crystal, space group, method, unit-cell volume [Å³], number of atoms in the cell, volume per atom [Å³]
Fe5PtNi2, I4/mmm, DFT-PBEsol, 186.1, 16, 11.63
Ba6TeSe5, C2/m, r2SCAN+rVV10, 893.5, 24, 37.23